formula & space group & functional & result \\
\hline
Zr8W & I4/mmm & MACE-MPA-0 (machine-learned potential) & volume of the conventional unit cell (Z = 2) 407.0 Å³ \\
MnOsSn & P6_3/mmc & DFT (PBEsol) & volume of the conventional unit cell (Z = 2) 94.62 Å³; volume per atom 15.77 Å³ \\
MgPb3Se2Te2 & R3m & DFT (PBEsol) & volume of the conventional unit cell (hexagonal axes, 24 atoms) 693.2 Å³ \\
RhCuAl3 & I4mm & DFT (PBEsol) & volume of the conventional unit cell 137.7 Å³; number of atoms in the cell 10; volume per atom 13.77 Å³ \\